DFT results

[r2SCAN] IrMoP (Pnma): density of states at the Fermi level = 0.19 per eV per atom
[r2SCAN] Pt2SrGeSb (P21/m): density of states at the Fermi level = 0.40 per eV per atom
[r2SCAN] BaLa3In4 (Pmma): density of states at the Fermi level = 0.55 per eV per atom
[r2SCAN] Sn3Pd2La3 (Cmcm): density of states at the Fermi level = 0.39 per eV per atom
[r2SCAN] NbHf3Sc3N8 (R-3m): density of states at the Fermi level = 0.16 per eV per atom
[r2SCAN] Al4W3Ge2 (C2): density of states at the Fermi level = 0.28 per eV per atom
[r2SCAN] In2Zn3La3 (Cmcm): density of states at the Fermi level = 0.63 per eV per atom
[r2SCAN] Hf2VSi2 (P4/mbm): density of states at the Fermi level = 0.44 per eV per atom